According to r2SCAN, PdCa2O4 (space group Cmmm, No. 65) (remark: doubtful) has a hole mass (harmonic mean over directions) of 1.633 m_e. According to r2SCAN, Hf4ZrS6Se4 (space group P3m1) (at 1 GPa) has a hole mass (harmonic mean over directions) of 0.336 m_e. According to SCAN+rVV10, wurtzite GaP (space group P63mc, No. 186) (at 4 GPa) has a hole mass (harmonic mean over directions) of 0.291 m_e. Measurements on GaP (sphalerite, F-43m) at ambient pressure find a hole mass of 0.67 m_e. According to PBEsol, wurtzite ZnSe (+3% uniaxial strain along [11-20]) has a hole mass (harmonic mean over directions) of 0.262 m_e, an energy relative to the unstrained cell of 4.611 meV/atom and a uniaxial stress, positive in tension of 2.179 GPa. Experiment gives unstrained ZnSe (zincblende, F-43m) a hole mass of 0.6 m_e. According to r²SCAN+rVV10, InGaAl3Sb5 (space group Cm) has a hole mass (harmonic mean over directions) of 0.157 m_e. According to r2SCAN, Li4YLu3Pt4Ge4 (space group P-43m) has a hole mass (harmonic mean over directions) of 0.199 m_e and an energy of mixing from LiLuPtGe and LiYPtGe in the F-43m structure of 0.109 meV/atom.